First-principles data

Sc4C3 (I-43d), Si on C's site, in the growth that favours it most / r2SCAN with HSE06 band edges / formation energy with Fermi level at valence band top (charge 0): 2.07 eV
CdCsO9P3 (Pnma), Cd-on-Cs antisite defect, optimal growth conditions for forming the defect / r2SCAN with HSE06 band edges / formation energy with Fermi level at valence band top (charge +1): -1.84 eV / formation energy with Fermi level at valence band top (charge 0): 1.92 eV / formation energy with Fermi level at valence band top (charge -1): 6.27 eV
luzonite-type In0.25Ga0.75P (P-43m), P interstitial, optimal growth conditions for forming the defect / r2SCAN with HSE06 band edges / formation energy with Fermi level at valence band top (charge +3): 2.46 eV / formation energy with Fermi level at valence band top (charge +2): 2.88 eV / formation energy with Fermi level at valence band top (charge +1): 2.73 eV / formation energy with Fermi level at valence band top (charge 0): 3.35 eV / formation energy with Fermi level at valence band top (charge -1): 4.71 eV
wurtzite-derived Mg2N3Sb, Sb-on-Mg antisite defect, Δμ from equilibrium with the host's decomposition products / r2SCAN with HSE06 band edges (remark: further charges may be stable) / formation energy with Fermi level at valence band top (charge +3): -2.03 eV / formation energy with Fermi level at valence band top (charge +2): -0.61 eV / formation energy with Fermi level at valence band top (charge +1): 1.02 eV / formation energy with Fermi level at valence band top (charge 0): 3.68 eV
Al2Cu3GaSe6 (C2), Cu-on-Ga antisite defect, optimal growth conditions for forming the defect / r2SCAN with HSE06 band edges / formation energy with Fermi level at valence band top (charge -2): 2.37 eV
Rb2WO4 (C2/m), O vacancy, site 4i at 0.17 0 0.63, in the growth that favours it most / r2SCAN with HSE06 band edges / formation energy with Fermi level at valence band top (charge +2): -4.94 eV / formation energy with Fermi level at valence band top (charge +1): -1.23 eV / formation energy with Fermi level at valence band top (charge 0): 1.15 eV / formation energy with Fermi level at valence band top (charge -1): 7.42 eV / formation energy with Fermi level at valence band top (charge -2): 13.55 eV / formation energy with Fermi level at valence band top (charge -3): 20.08 eV
CdCu2SSe3Sn (Cm), Al replacing Sn, optimal growth conditions for forming the defect / r2SCAN with HSE06 band edges / formation energy with Fermi level at valence band top (charge 0): 1.12 eV / formation energy with Fermi level at valence band top (charge -1): 1.16 eV
AlO6ScTe (P-31c), Al vacancy defect, optimal growth conditions for forming the defect / r2SCAN with HSE06 band edges (remark: further charges may be stable) / formation energy with Fermi level at valence band top (charge +2): 3.67 eV / formation energy with Fermi level at valence band top (charge +1): 4.80 eV / formation energy with Fermi level at valence band top (charge 0): 6.49 eV / formation energy with Fermi level at valence band top (charge -1): 7.67 eV / formation energy with Fermi level at valence band top (charge -2): 9.38 eV / formation energy with Fermi level at valence band top (charge -3): 11.41 eV
alpha-bismuth selenide, Mg replacing Bi, optimal growth conditions for forming the defect / r2SCAN+rVV10 with HSE06 band edges / formation energy with Fermi level at valence band top (charge +1): 1.09 eV
AlK2LiP2 (Ibam), Al vacancy defect, optimal growth conditions for forming the defect / r2SCAN with HSE06 band edges (remark: further charges may be stable) / formation energy with Fermi level at valence band top (charge +2): 1.33 eV / formation energy with Fermi level at valence band top (charge +1): 2.22 eV / formation energy with Fermi level at valence band top (charge -1): 4.10 eV / formation energy with Fermi level at valence band top (charge -2): 4.83 eV / formation energy with Fermi level at valence band top (charge -3): 6.53 eV
MgSe3Zn2 (Cc), Zn interstitial, optimal growth conditions for forming the defect / r2SCAN with HSE06 band edges (remark: further charges may be stable) / formation energy with Fermi level at valence band top (charge +2): -1.35 eV / formation energy with Fermi level at valence band top (charge +1): 0.89 eV / formation energy with Fermi level at valence band top (charge 0): 2.79 eV
Mg2P2Zn (P3m1), H at an interstitial site, optimal growth conditions for forming the defect / r2SCAN with HSE06 band edges / formation energy with Fermi level at valence band top (charge +1): 0.66 eV / formation energy with Fermi level at valence band top (charge -1): 2.86 eV
zincblende boron phosphide, H at an interstitial site, optimal growth conditions for forming the defect / r2SCAN with HSE06 band edges / formation energy with Fermi level at valence band top (charge +1): 2.34 eV / formation energy with Fermi level at valence band top (charge -1): 4.74 eV
potassium lanthanum sulfide (KLaS2) (R-3m), H at an interstitial site, optimal growth conditions for forming the defect / r2SCAN+rVV10 with HSE06 band edges / formation energy with Fermi level at valence band top (charge +1): -0.32 eV / formation energy with Fermi level at valence band top (charge -1): 4.04 eV
keutschite (AgAsCu2S4), S interstitial, optimal growth conditions for forming the defect / r2SCAN with HSE06 band edges / formation energy with Fermi level at valence band top (charge +1): 1.20 eV / formation energy with Fermi level at valence band top (charge 0): 1.76 eV / formation energy with Fermi level at valence band top (charge -1): 3.46 eV
ZnIn2Te3Se (P1), F on Te's site, site 1a at 0.64 0.14 0.26, in the growth that favours it most / r2SCAN+rVV10 with HSE06 band edges / formation energy with Fermi level at valence band top (charge +1): 0.57 eV / formation energy with Fermi level at valence band top (charge -1): 2.28 eV / formation energy with Fermi level at valence band top (charge -2): 4.39 eV / formation energy with Fermi level at valence band top (charge -3): 6.49 eV
Bi3InMo2O12 (C2/c), F replacing O, 8f site at (0.05, 0.29, 0.53), most favorable growth conditions for the defect / r2SCAN with HSE06 band edges (remark: further charges may be stable) / formation energy with Fermi level at valence band top (charge +1): -2.44 eV / formation energy with Fermi level at valence band top (charge 0): 0.50 eV / formation energy with Fermi level at valence band top (charge -1): 4.85 eV
NaYRuH6 (F-43m), Mg on Y's site, in the growth that favours it most / r2SCAN with HSE06 band edges (remark: further charges may be stable) / formation energy with Fermi level at valence band top (charge +3): 0.82 eV / formation energy with Fermi level at valence band top (charge +2): 1.11 eV / formation energy with Fermi level at valence band top (charge +1): 1.83 eV / formation energy with Fermi level at valence band top (charge 0): 3.29 eV / formation energy with Fermi level at valence band top (charge -1): 4.59 eV
BeHgTe2 (I-42d), I replacing Te, optimal growth conditions for forming the defect / r2SCAN+rVV10 with HSE06 band edges / formation energy with Fermi level at valence band top (charge +1): 0.23 eV / formation energy with Fermi level at valence band top (charge -1): 3.68 eV
Ba2HfS2Se2 (I4/mmm), F replacing S, optimal growth conditions for forming the defect / r2SCAN+rVV10 with HSE06 band edges / formation energy with Fermi level at valence band top (charge +1): -1.20 eV / formation energy with Fermi level at valence band top (charge 0): 0.20 eV
Ca2O3Zn (Cmc21), O interstitial, optimal growth conditions for forming the defect / r2SCAN with HSE06 band edges / formation energy with Fermi level at valence band top (charge +1): 1.46 eV / formation energy with Fermi level at valence band top (charge 0): 2.22 eV / formation energy with Fermi level at valence band top (charge -1): 3.83 eV / formation energy with Fermi level at valence band top (charge -2): 6.20 eV
Bi2MgO4 (C2/m), Bi vacancy defect, optimal growth conditions for forming the defect / r2SCAN with HSE06 band edges / formation energy with Fermi level at valence band top (charge +3): 2.27 eV / formation energy with Fermi level at valence band top (charge +2): 2.35 eV / formation energy with Fermi level at valence band top (charge +1): 2.97 eV / formation energy with Fermi level at valence band top (charge 0): 3.81 eV / formation energy with Fermi level at valence band top (charge -1): 4.74 eV / formation energy with Fermi level at valence band top (charge -2): 5.82 eV
O6Sc3Y (Ia-3), Mg replacing Sc, optimal growth conditions for forming the defect / r2SCAN with HSE06 band edges / formation energy with Fermi level at valence band top (charge +1): 0.96 eV / formation energy with Fermi level at valence band top (charge 0): 1.68 eV / formation energy with Fermi level at valence band top (charge -1): 2.75 eV
BiO3Y3 (C2/m), O-on-Bi antisite defect, optimal growth conditions for forming the defect / r2SCAN with HSE06 band edges / formation energy with Fermi level at valence band top (charge +1): 0.96 eV / formation energy with Fermi level at valence band top (charge 0): 1.11 eV / formation energy with Fermi level at valence band top (charge -1): 1.51 eV